DFT results

r2SCAN meta-GGA predicts that LiZrNiGa (F-43m) (at 600 K) has a median mean free path of heat carriers of 17 nm, a κ-weighted median phonon speed of 2.7 km s⁻¹ and a τ_median of heat-conducting phonons of 7.0 ps.
r2SCAN with HSE06 band edges gives S on O's site in La4Si2O7S3 (I41/amd) (site 8e at 0 0.25 0.14) a trap level E_t − E_v (0/2-) of 3.63 eV and a trap depth E_c − E_t (0/2-) of 0.11 eV.
r2SCAN + spin-orbit coupling gives AuAgF6 (R-3) (remark: The undoped crystal's own electrons and holes change the coefficient by 10 μV/K or more up to 10¹⁸ per cm³ at 600 K and up to 10¹⁹ at 900 K, and the second set's often at heavier doping and lower temperature too. Those values hang on the gap, and on giving electrons and holes the same relaxation time. r2SCAN usually makes a gap too narrow. HSE06 gives these bands a gap of 1.39 eV) a S (undoped, τ ∝ 1/DOS, 600 K) of -75 uV/K and a S (undoped, τ ∝ 1/DOS, 900 K) of -73 uV/K.
r2SCAN+U predicts that MnAg3F8 (R-3) has an EFG V_zz (Ag) of -2.53 ×10²¹ V/m², an asymmetry parameter of the electric field gradient at Ag of 0.33, an EFG V_zz (Mn) of 0.37 ×10²¹ V/m², an asymmetry parameter of the electric field gradient at Mn of 0.00, an absolute value of eQV_zz/h at the manganese nucleus of 2.98 MHz and a highest-frequency Mn NQR line of 0.893 MHz.
r2SCAN meta-GGA gives W6Nb5Ta (Immm) an occupation n_5d per Ta atom of 4.0, an E_F-referenced center of mass of the occupied Ta 5d partial DOS of -2.12 eV, an occupation n_4d per Nb atom of 4.3, an E_F-referenced center of mass of the occupied Nb 4d partial DOS of -2.12 eV, an occupation n_5d per W atom of 4.9 and an E_F-referenced center of mass of the occupied W 5d partial DOS of -1.99 eV.
r2SCAN meta-GGA gives GaZn6Au6 (P6/mmm) an Au 5d contribution to N(E_F) in states per eV per Au atom of 0.062, a Zn 3d contribution to N(E_F) in states per eV per Zn atom of 0.006, a Ga 4s contribution to N(E_F) in states per eV per Ga atom of 0.13 and a Ga 4p contribution to N(E_F) in states per eV per Ga atom of 0.42.
r2SCAN meta-GGA gives Al5Co2 (P6_3/mmc) a plasma frequency of 2.26 eV, an rms Fermi velocity ⟨v_F²⟩^(1/2) of 4.68 ×10⁵ m/s, a product of electrical resistivity ρ and carrier mean free path λ of 46.2 ×10⁻¹⁶ Ω m², a plasma frequency along the direction where it is lowest of 1.77 eV, an ω_p,max of 2.47 eV and a best-axis ρλ of 39.9 ×10⁻¹⁶ Ω m².
r2SCAN meta-GGA predicts that In4Ti8CN3 (P-3m1) has a CIELAB lightness L* of 78, a CIELAB a* of -1, a CIELAB b* (+ yellow, − blue) of 4 and a CIELAB chroma of 4.
HSE06 hybrid DFT predicts that Na2Ni2USe4 (P-1) has a calculated band gap of 1.63 eV.
r2SCAN meta-GGA predicts that HfCaTlF7 (Cmcm) has an energy offset between the first and second valence bands of 0.00 eV.
r2SCAN meta-GGA predicts that a single Ag ↔ Ga site swap in Ga8Ag3Y3 (Immm) (charge: 0) has an energy cost of swapping two nearby atoms of 0.23 eV.
r2SCAN meta-GGA gives Ba3Rh2Au2 (C2/m) a slope of ln(magnetic moment) vs. ln(volume) of 1.80 and a hydrostatic bulk modulus of 39.6 GPa.
GGA-PBEsol predicts that Cu7S5SeTe (R3m) (at 6 GPa) has a density of states within about 0.4 eV of the Fermi energy of 0.658 states/eV per atom.
r2SCAN+U predicts that FeNiAgF6 (P-31c) (remark: without LO-TO splitting) has a highest optical phonon frequency at Γ of 520 cm-1.
r2SCAN+rVV10 predicts that antimony-121 Mössbauer spectra of AgSb2TeS3 (R-3m) has an average Mössbauer isomer shift (IS) referenced to InSb of -6.50 mm/s.
r2SCAN with HSE06 band edges predicts that Co replacing Sc (Co_Sc) in Sc2YN3 (P-3m1) has a number of unpaired spins in charge state +1 of 1, a number of unpaired spins in charge state 0 of 0.00 and a number of unpaired spins in charge state -1 of 3.